Simulation summary

At the r²SCAN level, Au4Ba2Ge3Mg (space group P-4m2) shows an interband imaginary permittivity ε″ at 0.5 eV of 53, an interband imaginary permittivity ε″ at 0.75 eV of 32, an interband imaginary permittivity ε″ at 1 eV of 24, an interband imaginary permittivity ε″ at 1.25 eV of 17, an interband imaginary permittivity ε″ at 1.5 eV of 17 and an interband imaginary permittivity ε″ at 2 eV of 19.

At the r²SCAN+rVV10 level, La4AsP2Te (space group P2/m) shows an interband imaginary permittivity ε″ at 3 eV of 7.5 and an interband imaginary permittivity ε″ at 5 eV of 7.6.

At the r²SCAN level, Bi2Ni3S2 (space group R-3m) shows an interband imaginary permittivity ε″ at 3 eV of 13 and an interband imaginary permittivity ε″ at 5 eV of 6.2.

At the r²SCAN level, Cu8Sc3Zn (space group R3m) shows an interband imaginary permittivity ε″ at 0.5 eV of 105, an interband imaginary permittivity ε″ at 0.75 eV of 66, an interband imaginary permittivity ε″ at 1 eV of 38, an interband imaginary permittivity ε″ at 1.25 eV of 26, an interband imaginary permittivity ε″ at 1.5 eV of 18 and an interband imaginary permittivity ε″ at 2 eV of 19.

According to r²SCAN, AuInTi4 (space group Cmmm) has an interband imaginary permittivity ε″ at 0.5 eV of 54, an interband imaginary permittivity ε″ at 0.75 eV of 47, an interband imaginary permittivity ε″ at 1 eV of 35, an interband imaginary permittivity ε″ at 1.25 eV of 37, an interband imaginary permittivity ε″ at 1.5 eV of 37 and an interband imaginary permittivity ε″ at 2 eV of 24.

According to r²SCAN, InMg5Y6 (space group Cmmm) has an interband imaginary permittivity ε″ at 0.5 eV of 24, an interband imaginary permittivity ε″ at 0.75 eV of 21, an interband imaginary permittivity ε″ at 1 eV of 17, an interband imaginary permittivity ε″ at 1.25 eV of 20, an interband imaginary permittivity ε″ at 1.5 eV of 25 and an interband imaginary permittivity ε″ at 2 eV of 18.

According to r²SCAN, In7Sr (space group Fm-3m) has an interband imaginary permittivity ε″ at 3 eV of 5.0 and an interband imaginary permittivity ε″ at 5 eV of 2.1.

According to r²SCAN, Au3Ge2Sr (space group C2/m) has an interband imaginary permittivity ε″ at 0.5 eV of 68, an interband imaginary permittivity ε″ at 0.75 eV of 36, an interband imaginary permittivity ε″ at 1 eV of 27, an interband imaginary permittivity ε″ at 1.25 eV of 22, an interband imaginary permittivity ε″ at 1.5 eV of 19 and an interband imaginary permittivity ε″ at 2 eV of 17.

At the r²SCAN level, Al8Ca3Pt3 (space group C2/m) shows an interband imaginary permittivity ε″ at 0.5 eV of 49, an interband imaginary permittivity ε″ at 0.75 eV of 44, an interband imaginary permittivity ε″ at 1 eV of 41, an interband imaginary permittivity ε″ at 1.25 eV of 35, an interband imaginary permittivity ε″ at 1.5 eV of 31 and an interband imaginary permittivity ε″ at 2 eV of 22.

At the r²SCAN level, AgGa2Zn5 (space group I4/mmm) shows an interband imaginary permittivity ε″ at 0.5 eV of 82, an interband imaginary permittivity ε″ at 0.75 eV of 35, an interband imaginary permittivity ε″ at 1 eV of 40, an interband imaginary permittivity ε″ at 1.25 eV of 48, an interband imaginary permittivity ε″ at 1.5 eV of 48 and an interband imaginary permittivity ε″ at 2 eV of 19.

At the r²SCAN level, Ag8Au3 (space group C2/m) shows an interband imaginary permittivity ε″ at 3 eV of 2.9 and an interband imaginary permittivity ε″ at 5 eV of 4.3.

According to r²SCAN+U, Co2O5P (space group I41/amd) has an interband imaginary permittivity ε″ at 3 eV of 0.55 and an interband imaginary permittivity ε″ at 5 eV of 1.6.

At the r²SCAN level, Al5RhY (space group P4/mmm) shows an interband imaginary permittivity ε″ at 0.5 eV of 29, an interband imaginary permittivity ε″ at 0.75 eV of 24, an interband imaginary permittivity ε″ at 1 eV of 16, an interband imaginary permittivity ε″ at 1.25 eV of 17, an interband imaginary permittivity ε″ at 1.5 eV of 20 and an interband imaginary permittivity ε″ at 2 eV of 22.

According to r²SCAN, AgGa3Y3 (space group C2/m) has an interband imaginary permittivity ε″ at 3 eV of 8.4 and an interband imaginary permittivity ε″ at 5 eV of 9.7.

At the r²SCAN level, CS2Y3 (space group Immm) shows an interband imaginary permittivity ε″ at 3 eV of 5.2 and an interband imaginary permittivity ε″ at 5 eV of 6.0.

At the r²SCAN level, Ge4Pd2Y3 (space group C2/m) shows an interband imaginary permittivity ε″ at 0.5 eV of 48, an interband imaginary permittivity ε″ at 0.75 eV of 31, an interband imaginary permittivity ε″ at 1 eV of 26, an interband imaginary permittivity ε″ at 1.25 eV of 21, an interband imaginary permittivity ε″ at 1.5 eV of 18 and an interband imaginary permittivity ε″ at 2 eV of 17.

At the r²SCAN level, LiPd6Bi (space group P4/mmm) shows an interband imaginary permittivity ε″ at 0.5 eV of 43, an interband imaginary permittivity ε″ at 0.75 eV of 41, an interband imaginary permittivity ε″ at 1 eV of 45, an interband imaginary permittivity ε″ at 1.25 eV of 51, an interband imaginary permittivity ε″ at 1.5 eV of 39 and an interband imaginary permittivity ε″ at 2 eV of 25.

According to r²SCAN+rVV10, Cu2S4Ta (space group P-42m) has an interband imaginary permittivity ε″ at 3 eV of 3.9 and an interband imaginary permittivity ε″ at 5 eV of 6.8.

According to r²SCAN, Ca2IrRh3 (space group P63/mmc) has an interband imaginary permittivity ε″ at 3 eV of 16 and an interband imaginary permittivity ε″ at 5 eV of 5.2.

According to r²SCAN, BaSn2 (space group Fd-3m) has an interband imaginary permittivity ε″ at 3 eV of 12 and an interband imaginary permittivity ε″ at 5 eV of 5.5.

According to r²SCAN, LaCo2Sb2 (space group P4/nmm) has an interband imaginary permittivity ε″ at 0.5 eV of 42, an interband imaginary permittivity ε″ at 0.75 eV of 28, an interband imaginary permittivity ε″ at 1 eV of 22, an interband imaginary permittivity ε″ at 1.25 eV of 16, an interband imaginary permittivity ε″ at 1.5 eV of 17 and an interband imaginary permittivity ε″ at 2 eV of 13.

At the r²SCAN level, Ir4Ti5W (space group P4/mmm) shows an interband imaginary permittivity ε″ at 0.5 eV of 69, an interband imaginary permittivity ε″ at 0.75 eV of 45, an interband imaginary permittivity ε″ at 1 eV of 37, an interband imaginary permittivity ε″ at 1.25 eV of 33, an interband imaginary permittivity ε″ at 1.5 eV of 27 and an interband imaginary permittivity ε″ at 2 eV of 22.

According to r²SCAN, As4Rh6Sr (space group P-6m2) has an interband imaginary permittivity ε″ at 0.5 eV of 44, an interband imaginary permittivity ε″ at 0.75 eV of 36, an interband imaginary permittivity ε″ at 1 eV of 20, an interband imaginary permittivity ε″ at 1.25 eV of 20, an interband imaginary permittivity ε″ at 1.5 eV of 23 and an interband imaginary permittivity ε″ at 2 eV of 21.

At the r²SCAN+rVV10 level, DySbSc (space group P4/nmm) shows an interband imaginary permittivity ε″ at 3 eV of 12 and an interband imaginary permittivity ε″ at 5 eV of 8.1.